Task: estimate the r²SCAN+rVV10 result for amorphous silicon aluminum oxynitride (Si₀.₇₃Al₀.₂₇O₀.₃₆₉N₀.₉₉₇) (remark: a learned potential made the glass; this method failed its lab check; its conductivities tend to be low).
Answer: thermal conductivity (Allen-Feldman, 300 K) 1.39 W/(m K) and thermal diffusivity coefficient at 300 K 0.643 mm²/s

Q: What does r²SCAN+rVV10 with HSE06 band edges give for the cubic DyH₂ (110)/tetragonal Ba₂ZrS₄ (001) interface (remark: this method failed a lab check: a barrier's change between two metals on one substrate; 4f levels left out)?
A: The n-type Schottky barrier height is -1.23 eV and the p-type Schottky barrier height is 2.59 eV.

Q: What does DFT (r2SCAN) give for Y₂In₂AlSn₃ (Pmmm, orthorhombic)?
A: The ρλ product along the least favorable axis is 12.5 ×10⁻¹⁶ Ω m².

Task: estimate the r²SCAN with HSE06 band edges result for a Sc vacancy in Y₃ScO₆ (R3̄, rhombohedral) (site 3b at 0 0 0.5, in the growth that favours it most).
Answer: defect formation enthalpy with the Fermi energy at midgap 2.29 eV

Task: estimate the hybrid DFT (HSE06) result for a Se interstitial in CaGa₂Se₄ (I422, tetragonal).
Answer: (2+/+) defect level above the top of the valence band 1.34 eV, (2+/+) defect level below the bottom of the conduction band 1.29 eV, (+/0) defect level above the top of the valence band 1.99 eV, (+/0) defect level below the bottom of the conduction band 0.64 eV, (0/-) defect level above the top of the valence band 2.32 eV and (0/-) defect level below the bottom of the conduction band 0.31 eV

Task: estimate the DFT (r2SCAN) result for Sr₂RhIr₃As₄ (P4̄m2, tetragonal).
Answer: Drude plasma frequency 3.56 eV, vF,rms 4.67 ×10⁵ m/s, ρλ 19.5 ×10⁻¹⁶ Ω m², minimum plasma energy ħω_p 1.40 eV, Drude plasma energy (maximum over directions) 4.24 eV and resistivity × MFP along the best axis 13.7 ×10⁻¹⁶ Ω m²

Q: What does DFT (r2SCAN) give for RbMnTc₂O₈ (P3̄, trigonal)?
A: The net magnetization is 0.33 μ_B/atom.

Task: estimate the r²SCAN+rVV10 with HSE06 band edges result for TiSe₂/monolayer HfSe₂ (remark: this method failed a lab check: a barrier's change between two contacts, against spectra).
Answer: n-type Schottky barrier height 0.671 eV and p-type Schottky barrier height 0.465 eV

Task: estimate the DFT (PBEsol) result for AgGaSeS (P4̄m2, tetragonal) (2 + 2 superlattice).
Answer: bulk modulus B 66 GPa

Task: estimate the DFT (r2SCAN) result for Mg₆Zn₅In (P2/m, monoclinic).
Answer: V/N 18.3 Å3/atom

Task: estimate the r²SCAN with HSE06 band edges result for Mo₃Sc on ZrO₂ (remark: a learned potential made the glass; doubtful).
Answer: p-type Schottky barrier height 4.207 eV

Q: What does DFT (PBEsol) give for a (100)-oriented slab of Pd₈CuIn₂ (about 13 Å thick (on the ordered crystal's own axes), with Ga for the outermost In)?
A: The average nearest-neighbor distance is 2.595 Å, the thickness d from the bottommost to the topmost atom is 11.67 Å and the nearest-neighbour distance from a substitution site to the rest of the slab is 2.440 Å.

Q: What does DFT (r2SCAN) give for α-PdBi₂?
A: The bulk modulus B is 58 GPa.

Q: What does DFT (r2SCAN) give for Cr₂S₃ (R3̄c, rhombohedral)?
A: The effective density of states at the valence band edge at 300 K is 1e+19 cm^-3, the separation of the two highest valence bands in the VBM spin channel is 0.25 eV and the magnitude of the VBM offset between spin channels is 0.34 eV.

Task: estimate the DFT (r2SCAN) result for Sr₂LaPtO₆ (P2₁/c, monoclinic).
Answer: g(EF) 0.36 per eV per atom

Q: What does HISS give for ordered In₀.₆Ga₀.₄As₀.₈Sb₀.₂(010) (Cm, monoclinic) (8.5 Å film)?
A: The E_vac − E_VBM is 5.51 eV.

Q: What does DFT (r2SCAN) give for ferroelectric NaNO₂?
A: The mh* along b is 5.6 m0, the mh* (∥ a) is 15 m0 and the hole effective mass along the c axis is 48 m0.

Q: What does r²SCAN+rVV10 give for ordered AgIn₀.₅Al₀.₅Te₂ (I4̄, tetragonal)?
A: The valence-band separation Ev1 − Ev2 is 0.03 eV.

Task: estimate the DFT (r2SCAN) result for Li₃Cm(BO₃)₂ (P2₁/c, monoclinic).
Answer: energy above hull (E_hull) 0.0 meV per atom, cohesive energy 5.91 eV/atom, mass per unit volume 4.98 g/cc, total magnetization 0.00 μB per formula unit and SOC-corrected formation energy -2.740 eV/atom

Q: What does hybrid DFT (HSE06) give for N on O's site next to interstitial F in monoclinic ZrO2 (P21/c) (remark: N_O–F_i(+6) can rearrange into a lower defect; the host may rearrange around N_O–F_i(+6); N_O–F_i(+6) may not be converged; N_O–F_i can rearrange into a lower defect; shallow levels aren't counted)?
A: The highest stable charge state is 6 e.

Q: What does r²SCAN+rVV10 give for Li2SrPaCl8 (Cmmm)?
A: The separation of the two highest valence bands in the VBM spin channel is 2.55 eV and the magnitude of the VBM offset between spin channels is 2.57 eV.

Q: What does hybrid DFT (HSE06) give for Ti2Ir2In (P4/mbm)?
A: The density of states N(E) averaged over approximately EF ± 0.4 eV is 0.506 states/eV per atom.

Task: estimate the DFT (r2SCAN) result for AgZnF₅ (P2₁/c, monoclinic).
Answer: net magnetization 0.00 μ_B/atom

Q: What does DFT (r2SCAN) give for TiP₂S₆ (Fdd2, orthorhombic)?
A: The maximum longitudinal piezoelectric modulus e is 0.19 C/m2, the hydrostatic piezoelectric strain coefficient (magnitude) is 7.7 pC/N, the largest squared electromechanical coupling coefficient for thickness vibration is 0.6 %, the maximum clamped-film piezoelectric constant e31,f is 0.09 C/m2 and the max. energy harvesting FoM is 0.2 GPa.